DFT results

formula & space group & theory & electron effective mass mn* (density of states) [mₑ] & CB effective density of states at 300 K [cm^-3] & ΔE to next CB (same spin) [eV] & separation between the spin-up and spin-down conduction band minima [eV] & hole effective mass mh* [mₑ] & m*_DOS,h [mₑ] \\
\hline
CuMgMn4O8 & P1 & r2SCAN+U & 0.56 & 1e+19 & 1.12 & 0.82 & 3.3 & 3.7 \\